{"compound": "ReI3", "space_group": "P2_1/m", "method": "r2SCAN+rVV10", "ΔEf [eV atom⁻¹]": -0.1, "experiment": "ReI3 (phase not stated): formation enthalpy = -10 kJ/mol (single crystal, 298 K)"}
{"compound": "Ni5Ga6", "space_group": "Immm", "method": "DFT (PBEsol)", "ΔEf [eV atom⁻¹]": -0.4}
{"compound": "maricite NaFePO4", "method": "r2SCAN+U", "ΔEf [eV atom⁻¹]": -2.3}
{"compound": "K2CaCdSb2", "space_group": "P-4m2", "method": "r2SCAN meta-GGA", "ΔEf [eV atom⁻¹]": -0.8}
{"compound": "Na21Ba14CaN6", "space_group": "C2/m", "method": "r2SCAN meta-GGA", "ΔEf [eV atom⁻¹]": -0.3}
{"compound": "BaIrB", "space_group": "P4/nmm", "method": "r2SCAN+rVV10", "ΔEf [eV atom⁻¹]": -0.5}
{"compound": "TaS5", "space_group": "P2_1/m", "method": "rev-vdW-DF2", "ΔEf [eV atom⁻¹]": -0.5}
{"compound": "alpha-NbO2", "space_group": "I4_1/a", "method": "MS2", "ΔEf [eV atom⁻¹]": -2.6, "experiment": "formation enthalpy = -796.2 kJ/mol (298 K)"}
{"compound": "InGaS2", "space_group": "Pmn21", "method": "PET-OMat-S (machine-learned potential)", "remark": "doubtful: it relaxed to a cell whose proportions differ from the given one's by over 8%", "ΔEf [eV atom⁻¹]": -0.5}
{"compound": "CaGe3", "space_group": "I4/mmm", "method": "PET-MAD-S 1.6 (machine-learned potential)", "ΔEf [eV atom⁻¹]": -0.2}
{"compound": "Cs3CePu2Se6", "space_group": "C2/m", "method": "r2SCAN+rVV10", "ΔEf [eV atom⁻¹]": -1.9}
{"compound": "Al0.867V0.133Sb", "space_group": "F-43m", "system": "random-alloy phase", "method": "r2SCAN+rVV10", "ΔEf [eV atom⁻¹]": -0.1}
{"compound": "Sr7In3O2", "space_group": "Cmmm", "method": "r2SCAN meta-GGA", "ΔEf [eV atom⁻¹]": -1.3}
{"compound": "C7H7BBr2O4", "space_group": "P-1", "method": "r2SCAN+rVV10", "ΔEf [eV atom⁻¹]": -0.5}
{"compound": "KNaLiI3", "space_group": "P2_1/m", "method": "r2SCAN+rVV10", "ΔEf [eV atom⁻¹]": -1.5}
{"compound": "Mn3ClF5", "space_group": "Cmmm", "method": "r2SCAN+U", "ΔEf [eV atom⁻¹]": -2.7}
{"compound": "SiO2", "space_group": "C2/m", "method": "r2SCAN+rVV10", "ΔEf [eV atom⁻¹]": -3.0, "experiment": "SiO2 (amorphous, glass): formation enthalpy = -903.49 kJ/mol"}
{"compound": "UNi2In", "space_group": "Fm-3m", "method": "DFT-LDA", "ΔEf [eV atom⁻¹]": -0.1}
{"compound": "TmPtAs", "space_group": "P-6m2", "method": "revTPSS", "ΔEf [eV atom⁻¹]": -1.2}
{"compound": "Ti4Mg3", "space_group": "P6/mmm", "method": "HSE06 hybrid DFT", "ΔEf [eV atom⁻¹]": 0.4}
{"compound": "MgSnSiO5", "space_group": "C2/c", "method": "r2SCAN meta-GGA", "ΔEf [eV atom⁻¹]": -2.5}
{"compound": "WTi2IrO8", "space_group": "Cmm2", "method": "r2SCAN meta-GGA", "ΔEf [eV atom⁻¹]": -2.4}
{"compound": "Sc3O", "space_group": "P6_322", "method": "r2SCAN meta-GGA", "ΔEf [eV atom⁻¹]": -1.6}
{"compound": "CaLaIn4", "space_group": "F-43m", "method": "HSE06 hybrid DFT", "ΔEf [eV atom⁻¹]": -0.5}